Calculated properties

1. AuCa2Ga [#38], (010)-oriented surface, film thickness 8.2 Å: DFT-HSE06 (remark: doubtful: it includes the strain energy of another functional's geometry) surface energy 0.72 J/m2
2. Bi8Pd3Pt [#148], (0001)-oriented surface, film thickness 7.8 Å: PET-OMAD-S (machine-learned potential) surface energy 0.71 J/m2
3. Ag2HgS4Ti [#31], (110)-oriented surface: r²SCAN+rVV10 surface energy 0.33 J/m2
4. Ir3Rh [P63/mmc], (0001) surface, 11.0 Å film: WC (remark: doubtful: it includes the strain energy of another functional's geometry) surface energy 2.60 J/m2
5. CuSiTi [#62], (100)-oriented surface, Ti-terminated, with Cu beneath: DFT-r2SCAN surface energy 2.38 J/m2
6. Cu2Y [#191], (0001)-oriented surface: DFT-r2SCAN surface energy 1.34 J/m2
7. CrRh2Te4 [#12], (001)-oriented surface, film thickness 5.9 Å: DFT (LDA) (remark: doubtful: it includes the strain energy of another functional's geometry) surface energy 1.21 J/m2
8. CsSbSe2 [#14], (102)-oriented surface: r²SCAN+rVV10 surface energy 0.27 J/m2
9. AgBaO3Y [#11], (10-1)-oriented surface, O-terminated, with YO beneath: DFT-r2SCAN surface energy 0.69 J/m2
10. Cu2NiPd [#166], (11-20)-oriented surface, film thickness 7.8 Å: DFT-r2SCAN (remark: doubtful: it includes the strain energy of another functional's geometry) surface energy 1.79 J/m2
11. ordered Mg0.25Zn0.75Te [#215], (211)-oriented surface: DFT-r2SCAN surface energy 0.48 J/m2
12. Co2Nb2NiSi3Ti [#156], (10-12)-oriented surface, spin-paired calculation: DFT-r2SCAN (remark: may be polar) surface energy 2.70 J/m2
13. Sb4TeSe5 [P21/m], (20-1) surface: r²SCAN+rVV10 surface energy 0.25 J/m2
14. AuBaSi [#194], (20-23)-oriented surface: DFT-r2SCAN surface energy 0.72 J/m2
15. Ba3P2S8 (barium tetrathiophosphate) [#164], (0001)-oriented surface, Ba-terminated, with 3 S beneath: r²SCAN+rVV10 surface energy 0.44 J/m2
16. Nb3Pd [Cmmm], (010) surface: DFT-r2SCAN surface energy 2.24 J/m2